First-principles data

| Compound | Symmetry | experiment | Functional | Result |
|---|---|---|---|---|
| orthorhombic iron monoaluminide (FeAl) | #74 | FeAl (Pm-3m): density 5.6 g/cm³ | DFT-r2SCAN | energy above hull (E_hull) 4 meV per atom; cohesive energy 4.37 eV atom⁻¹; DOS at E_F 0.41 per eV per atom; Sommerfeld parameter γ from the bare DOS at E_F 1.92 mJ/(mol K²); D_calc 5.39 g/cm^3 |
| tetragonal Ti2Fe3 intermetallic | #139 | - | DFT-r2SCAN | energy above hull (E_hull) 60 meV per atom; cohesive energy 4.83 eV atom⁻¹; DOS at E_F 0.65 per eV per atom; Sommerfeld parameter γ from the bare DOS at E_F 7.65 mJ/(mol K²); D_calc 6.70 g/cm^3 |
| tetragonal LaY4Rh5 intermetallic | #123 | - | DFT-r2SCAN | energy above hull (E_hull) 42 meV per atom; cohesive energy 5.58 eV atom⁻¹; DOS at E_F 0.45 per eV per atom; Sommerfeld parameter γ from the bare DOS at E_F 10.7 mJ/(mol K²); D_calc 8.17 g/cm^3 |
| Mg8Ag6Al | R-3 | - | DFT-r2SCAN | energy above hull (E_hull) 76 meV per atom; cohesive energy 2.41 eV atom⁻¹; DOS at E_F 0.39 per eV per atom; Sommerfeld parameter γ from the bare DOS at E_F 13.8 mJ/(mol K²); D_calc 4.73 g/cm^3 |
| rhombohedral La2NiIr3 intermetallic | #166 | - | DFT-r2SCAN | energy above hull (E_hull) 0.0 meV per atom; cohesive energy 6.33 eV atom⁻¹; DOS at E_F 0.57 per eV per atom; Sommerfeld parameter γ from the bare DOS at E_F 8.04 mJ/(mol K²); D_calc 13.81 g/cm^3; formation energy per atom including spin-orbit coupling -0.677 eV atom⁻¹ |
| tetragonal ordered Hf0.5Ti0.5Pd2Zn | #123 | - | DFT-r2SCAN | energy above hull (E_hull) 29 meV per atom; cohesive energy 4.44 eV atom⁻¹; DOS at E_F 0.59 per eV per atom; Sommerfeld parameter γ from the bare DOS at E_F 5.56 mJ/(mol K²); D_calc 10.58 g/cm^3; formation energy per atom including spin-orbit coupling -0.639 eV atom⁻¹ |
| tetragonal ordered Hf0.5Ti0.5IrCuGa | #115 | - | DFT-r2SCAN | energy above hull (E_hull) 107 meV per atom; cohesive energy 5.41 eV atom⁻¹; DOS at E_F 0.65 per eV per atom; Sommerfeld parameter γ from the bare DOS at E_F 6.08 mJ/(mol K²); D_calc 12.45 g/cm^3; formation energy per atom including spin-orbit coupling -0.559 eV atom⁻¹ |
| rhombohedral LaMgAu4In2 intermetallic | #166 | - | DFT-r2SCAN | energy above hull (E_hull) 23 meV per atom; cohesive energy 3.63 eV atom⁻¹; DOS at E_F 0.36 per eV per atom; Sommerfeld parameter γ from the bare DOS at E_F 6.72 mJ/(mol K²); D_calc 11.42 g/cm^3; formation energy per atom including spin-orbit coupling -0.616 eV atom⁻¹ |
| orthorhombic ZrNb3 intermetallic | #63 | Nb0.75Zr0.25 (alloy, bcc, Im-3m): Sommerfeld coefficient 8.9 mJ/(mol K²) | DFT-r2SCAN | energy above hull (E_hull) 80 meV per atom; cohesive energy 6.17 eV atom⁻¹; DOS at E_F 1.29 per eV per atom; Sommerfeld parameter γ from the bare DOS at E_F 12.20 mJ/(mol K²); D_calc 8.00 g/cm^3 |
| Sc9S2 | Cmc21 | - | DFT-r2SCAN | energy above hull (E_hull) 112 meV per atom; cohesive energy 4.49 eV atom⁻¹; DOS at E_F 0.63 per eV per atom; Sommerfeld parameter γ from the bare DOS at E_F 16.2 mJ/(mol K²); D_calc 3.34 g/cm^3 |
| La5Ag4Sn | P4/mmm | - | DFT-r2SCAN | energy above hull (E_hull) 57 meV per atom; cohesive energy 3.81 eV atom⁻¹; DOS at E_F 0.84 per eV per atom; Sommerfeld parameter γ from the bare DOS at E_F 19.7 mJ/(mol K²); D_calc 7.29 g/cm^3; formation energy per atom including spin-orbit coupling -0.371 eV atom⁻¹ |
| tetragonal VRhZn intermetallic | #129 | - | DFT-r2SCAN | energy above hull (E_hull) 6 meV per atom; cohesive energy 4.28 eV atom⁻¹; DOS at E_F 0.47 per eV per atom; Sommerfeld parameter γ from the bare DOS at E_F 3.33 mJ/(mol K²); D_calc 9.06 g/cm^3 |
| tetragonal HfPdIn2 intermetallic | #123 | - | DFT-r2SCAN | energy above hull (E_hull) 61 meV per atom; cohesive energy 4.25 eV atom⁻¹; DOS at E_F 0.33 per eV per atom; Sommerfeld parameter γ from the bare DOS at E_F 3.08 mJ/(mol K²); D_calc 11.03 g/cm^3; formation energy per atom including spin-orbit coupling -0.432 eV atom⁻¹ |
| tetragonal SrPdGa3 intermetallic | #107 | - | DFT-r2SCAN | energy above hull (E_hull) 29 meV per atom; cohesive energy 3.51 eV atom⁻¹; DOS at E_F 0.38 per eV per atom; Sommerfeld parameter γ from the bare DOS at E_F 4.50 mJ/(mol K²); D_calc 6.55 g/cm^3 |
| tetragonal La2RhIr4Ge3 (lanthanum rhodium iridium germanide) | #115 | - | DFT-r2SCAN | energy above hull (E_hull) 69 meV per atom; cohesive energy 6.10 eV atom⁻¹; DOS at E_F 0.45 per eV per atom; Sommerfeld parameter γ from the bare DOS at E_F 10.6 mJ/(mol K²); D_calc 12.15 g/cm^3; formation energy per atom including spin-orbit coupling -0.747 eV atom⁻¹ |
| HfNi4Ag | F-43m | - | DFT-r2SCAN | energy above hull (E_hull) 18 meV per atom; cohesive energy 4.96 eV atom⁻¹; DOS at E_F 0.62 per eV per atom; Sommerfeld parameter γ from the bare DOS at E_F 8.70 mJ/(mol K²); D_calc 11.24 g/cm^3; formation energy per atom including spin-orbit coupling -0.317 eV atom⁻¹ |